When NiRhPtZn [I-4m2, tetragonal] is calculated with r2SCAN, the resistivity × MFP, worst axis is 10.5 ×10⁻¹⁶ Ω m² and the spin polarization P of the electric current is 55 %.
We ran r2SCAN with HSE06's shift on amorphous Sb33Sn15Se52 (remark: a learned potential made the glass) and found that its refractive index at a wavelength of 1550 nm is 3.882.
We ran r2SCAN shifted to the HSE06 gap on Na3Mg2US6 [C2/m, monoclinic] and found that its refractive index at 589 nm normal to the ab plane is 2.20, its index of refraction for b-polarized light (589 nm) is 2.32 and its RI at 589 nm (along a) is 2.33.
When NaAmS2 [R-3m, rhombohedral] is calculated with r2SCAN, the bare intraband plasma frequency ħω_p is 1.64 eV, the smallest principal Drude plasma energy ħω_p is 0.82 eV, the lowest plasmon excitation energy is 1.01 eV, the width of the transparency window above the plasmon is 0.00 eV, the solar-weighted absorptance of an optically thick sample is 80 % and the visible light transmittance of a 10 nm film is 67 %.
We ran r2SCAN on HfVNi2Cu2Al2 [P-4m2, tetragonal] and found that its main component V_zz of the EFG tensor at Hf is -3.19 ×10²¹ V/m², its η of the EFG at Hf is 0.09, its Hf quadrupolar coupling constant C_Q (absolute value) is 260 MHz, its highest nuclear quadrupole resonance frequency of hafnium is 55.6 MHz, its main component V_zz of the EFG tensor at V is 1.39 ×10²¹ V/m² and its η of the EFG at V is 0.10.
When Tl2CeUS4 [P2/m, monoclinic] is calculated with r2SCAN+rVV10, the electron effective mass along an axis tilted 12 degrees from [101] is 2.7 mₑ, the electron effective mass m_e* along the b direction is 3.0 mₑ and the electron effective mass along an axis tilted 7 degrees from [10−1] is 6.5 mₑ.
We ran r2SCAN on K3Ag3Bi2 [R-3m, rhombohedral] and found that its theoretical E_gap is 1.3 eV.
When AcTiAsO2 [Cmcm] is calculated with r2SCAN, the solar-weighted absorptance of an optically thick sample is 66 %, the visible light transmittance of a 10 nm film is 50 %, the width of the energy range where the principal components of Re ε differ in sign is 0.00 eV and the mean imaginary part of the interband dielectric function from 800 to 2500 nm is 8.7.
We ran r2SCAN+U shifted to the HSE06 gap on MgFeP4O12 [C2/c] and found that its refractive index at 589 nm for light polarized at 42° to a is 1.62, its index of refraction for b-polarized light (589 nm) is 1.63 and its refractive index at 589 nm at 13° to the c axis is 1.65.
When F on O's site in CdSO4·H2O [P21/c] (site 4e at 0.28 0.1 0.23) is calculated with HSE06, the transition level ε(+/-) measured from the VBM is 4.01 eV and the transition level ε(+/-) measured down from the CBM is 1.61 eV.
We ran r2SCAN on V2WMn [P4/mmm, tetragonal] and found that its d_NN(V–Mn) is 2.61 Å and its d_NN(V–W) is 2.64 Å.
When NdSe(100) (Fm-3m) grown on SrS(100) (Fm-3m) is calculated with r2SCAN+rVV10, the d_min (film–substrate) is 2.97 Å and the interface dipole is 0.66 eV.